DFT results

r2SCAN+rVV10 gives Ge13Se47Si18Te22 glass (remark: a learned potential made the glass; this method failed its lab check; its conductivities tend to be low) a κAF at 100 K of 0.123 W/(m·K), a κAF at 150 K of 0.131 W/(m·K), a κAF at 200 K of 0.135 W/(m·K), a κAF at 250 K of 0.137 W/(m·K), a κAF at 400 K of 0.140 W/(m·K) and a κAF at 500 K of 0.141 W/(m·K). r2SCAN+U predicts that Cs3SrNi2F9 (space group P-3m1) has a net magnetization of 0.00 μB per atom.